Calculated properties

Crystal & Space group & Case & Method & Result & observed \\
\hline
ordered In0.25Ga0.75Te0.25Se0.75 & No. 8 & isolated sheet, 1 layer & r²SCAN+D4 & calculated direct gap Eg,dir 1.506 eV & - \\
B3N2P & No. 119 & -1.5% biaxial strain in the (110) plane & DD-r²SCANH & calculated direct gap Eg,dir 2.649 eV & - \\
Na2RbSbO4 & No. 121 & - & HISS & calculated direct gap Eg,dir 5.388 eV & - \\
SnHf2SiO8 & Cmmm & - & LDA & calculated direct gap Eg,dir 1.973 eV & - \\
TlNbO3 & P4mm & - & HSE06 & calculated direct gap Eg,dir 3.613 eV & - \\
RbTe & No. 55 & - & HSE06@PBE & calculated direct gap Eg,dir 1.731 eV & - \\
TiSi3C4 & No. 156 & +2.4% uniaxial strain along [1-100] & HSE06 & calculated direct gap Eg,dir 2.230 eV & - \\
α-Bi2O3 & No. 14 & -0.8% biaxial strain in the (001) plane & GW (G₀W₀@PBEsol) & calculated direct gap Eg,dir 3.357 eV & unstrained Bi2O3 (β, tetragonal, P-421c): band gap 2.58 eV \\
GaTlCl6 & No. 5 & - & evGW@r²SCAN & calculated direct gap Eg,dir 5.379 eV; median of the optical transition energies 11.42 eV & - \\
Zn3PbSe2Te2 & No. 38 & - & GW (G₀W₀@HSE06) & calculated direct gap Eg,dir 2.357 eV & - \\
Bi2SSeI2 & No. 6 & - & HSEsol & calculated direct gap Eg,dir 2.235 eV; directional harmonic mean hole mass ⟨1/mh*⟩⁻¹ 1.357 m₀ & - \\
C12H6S6 & No. 15 & - & HSE06+D3(BJ) & calculated direct gap Eg,dir 1.752 eV & - \\
PbCl4 & No. 121 & at 6 GPa & HLE16 & calculated direct gap Eg,dir 1.719 eV & - \\
ordered CuZn0.5Cd0.5VO4 & No. 12 & - & DD-RSH-CAM & calculated direct gap Eg,dir 3.655 eV & - \\
C2H6Zn & P21/c & - & r²SCAN+D3(BJ) & calculated direct gap Eg,dir 4.922 eV & - \\
Sc2SrS3O & No. 36 & +1.5% biaxial strain in the (001) plane & HSE06 & calculated direct gap Eg,dir 2.383 eV; strain energy Es 3.460 meV/atom; average in-plane normal stress (+ tensile, − compressive) 1.565 GPa & - \\